CdCr4S8Zn (space group F-43m, no. 216) by DFT-PBEsol → net magnetic moment 12.00 μB/formula unit
LuPt2Th (space group Amm2, no. 38) by DFT-r2SCAN → total spin moment 0.00 μB per formula unit
V5Ru4Co (space group P4/mmm) by LAK (remark: another spin order may be lower) → total spin moment per formula unit 5.51 μB
CoFe14Ni (space group I4/mmm, no. 139) by DFT-r2SCAN (remark: another spin order may be lower) → total spin moment per formula unit 39.01 μB
F4KRh (space group C2/c, no. 15) by DFT-r2SCAN → net moment per formula unit 0.00 μB
AgCa2NaSb2 (space group Pmn21, no. 31) by DFT-HSE06 → magnetic moment 0.00 μB/formula unit
CoMgO3 (space group R-3, no. 148) by r2SCAN+rVV10 (remark: other calculations of this phase find no net moment) → net magnetic moment 1.0 μB per formula unit
Al2N4SiZn (space group I-42m, no. 121) by r2SCAN+rVV10 → magnetic moment per formula unit 0.00 μB
hexagonal La2O3 (space group P-3m1, no. 164) by DFT-r2SCAN → total magnetic moment per formula unit 0.00 μB
Ba2RuS6Sr (space group R-3, no. 148) by DFT-PBEsol (remark: another spin order may be lower) → magnetic moment 2.79 μB per formula unit
Al8N12Ti3 (space group P31m, no. 157) by DFT-PBEsol → total magnetic moment 0.00 μB per formula unit
Ga5Hf3 (space group Cmcm, no. 63) by DFT-r2SCAN → magnetic moment per formula unit 0.00 μB
CuLiP (space group I4/mmm, no. 139) by DFT-PBEsol → total magnetic moment per formula unit 0.00 μB
K3YF6 (space group Fm-3m) by r2SCAN+rVV10 → total spin moment 0.00 μB per formula unit
AlCoFe (space group I4mm, no. 107) by BEEF-vdW (remark: another spin order may be lower) → net moment 3.46 μB/formula unit
AlMn2Zn (space group P4/mmm, no. 123) by DFT-r2SCAN (remark: other calculations of this phase find no net moment) → magnetic moment 6.12 μB per formula unit
GaNaS2 (space group I-42d, no. 122) by DFT-r2SCAN → magnetic moment per formula unit 0.00 μB
BiFeMoP (space group P3m1, no. 156) by DFT-PBE (remark: another spin order may be lower) → total spin moment per formula unit 1.35 μB
Se5Sr3Zr (space group Pmma, no. 51) by DFT-r2SCAN → net moment 0.00 μB/formula unit
Zr3FeZn2 (space group P4/mmm) by r2SCAN+rVV10 → magnetic moment 0.39 μB/formula unit
F9Mo2Tl3 (space group R3m, no. 160) by r2SCAN+U → total spin moment 0.00 μB/formula unit
Hf2WO7 (space group P1) by r2SCAN+rVV10 → magnetic moment 0.00 μB/formula unit
Cs2FeH6Mn (space group I4/mmm, no. 139) by DFT-r2SCAN → magnetic moment per formula unit 0.00 μB
L10 CoPd by r2SCAN+SOC → total magnetic moment per formula unit 2.36 μB